r²SCAN+U gives orthorhombic Ac$_2$Ni$_2$O$_5$ [Pmmm] a mass density of 9.05 g cm⁻³, a formation energy ΔE$_{cp}$ relative to the most competing phases of 107 meV atom⁻¹ and a DOS at the Fermi level of 0.06 per eV per atom.

r²SCAN gives monoclinic LiLuO$_2$ [C2/m] a mass density of 7.52 g cm⁻³, a formation energy ΔE$_{cp}$ relative to the most competing phases of 28 meV atom⁻¹ and a cohesive energy (E$_{coh}$) of 6.05 eV/atom.

r²SCAN+rVV10 gives rhombohedral FeRhO$_3$ [R-3] a mass density of 6.68 g cm⁻³ and a cohesive energy (E$_{coh}$) of 5.15 eV/atom.

r²SCAN gives rhombohedral Li$_3$Sb$_5$O$_{13}$ [R3] a mass density of 5.12 g cm⁻³, a formation energy ΔE$_{cp}$ relative to the most competing phases of 51 meV atom⁻¹ and a cohesive energy (E$_{coh}$) of 4.29 eV/atom.

r²SCAN predicts that orthorhombic ordered CuSn$_{0.5}$Si$_{0.5}$Se$_2$ [Ama2] has a mass density of 4.85 g cm⁻³, a formation energy ΔE$_{cp}$ relative to the most competing phases of 164 meV atom⁻¹ and a cohesive energy (E$_{coh}$) of 3.46 eV/atom.

r²SCAN gives rhombohedral LuY$_2$Fe$_3$Al$_3$ [R-3m] a mass density of 6.12 g cm⁻³, a formation energy ΔE$_{cp}$ relative to the most competing phases of 45 meV atom⁻¹, a cohesive energy (E$_{coh}$) of 4.44 eV/atom and a DOS at the Fermi level of 0.54 per eV per atom.

PBE predicts that Pu2C3-type La$_2$C$_3$ has a mass density of 6.07 g cm⁻³, a formation energy ΔE$_{cp}$ relative to the most competing phases of -1 meV atom⁻¹, a cohesive energy (E$_{coh}$) of 6.58 eV/atom and a DOS at the Fermi level of 0.54 per eV per atom. When it is measured, the density is 6.08 g/cm³.

PBEsol predicts that CuAu-ordered In$_{0.5}$Ga$_{0.5}$Sb [P-4m2] has a mass density of 5.633 g cm⁻³, a mean NN distance of 2.707 Å, a unit-cell parameter a of 4.461 Å, a lattice parameter c of 6.342 Å and a Ga-site bond length averaged over the 4 nearest neighbours of 2.675 Å.